{"compound": "ordered Ga0.25Al0.75As", "space_group": "P-43m", "method": "r2SCAN", "position of the strongest Raman peak [cm⁻¹]": 243, "area percentage of the strongest Raman peak": 39, "Raman scattering efficiency of the most intense mode [×10⁻⁹ per cm per sr]": 630, "Raman scattering efficiency integrated over the whole spectrum [×10⁻⁹ per cm per sr]": 1600, "average electronic dielectric constant": 8.95}
{"compound": "Ca4Ti3SnSi4O20", "space_group": "P-1", "method": "r2SCAN", "hole Fröhlich parameter α_h": 6.92, "mean energy of the longitudinal polar phonons [meV]": 74}
{"compound": "HgBe3Br8", "space_group": "Cc", "method": "r2SCAN", "formation energy from the elements [eV/atom]": -0.98}
{"compound": "NbMn2Pd8", "space_group": "C2/m", "method": "r2SCAN", "total magnetic moment per atom [μB per atom]": 0.00}
{"compound": "rhombohedral Bi2Te3(0001) with a rhombohedral Ba3As2O8(0001) overlayer", "method": "r2SCAN+rVV10", "work of interfacial separation [J/m²]": 0.24, "minimum interfacial distance [Å]": 3.53, "interfacial dipole energy [eV]": -0.44}
{"compound": "PtAg3", "space_group": "Pm-3m", "method": "WC", "mean magnitude of the group velocity on the Fermi surface [10⁵ m/s]": 8.245}
{"compound": "Ta3Al", "space_group": "Pm-3n", "method": "r2SCAN", "electronic DOS in a window of about ±0.4 eV centered on the Fermi energy [states/eV per atom]": 1.128}
{"compound": "C10H5Cl2NO2", "space_group": "P-1", "method": "r2SCAN+rVV10", "hole effective mass m_h* at 9° to the [111] axis [m₀]": 3.7, "hole effective mass m_h* at 10° to the [1−10] axis [m₀]": 18, "hole effective mass m_h* at 10° to the [11−1] axis [m₀]": 37}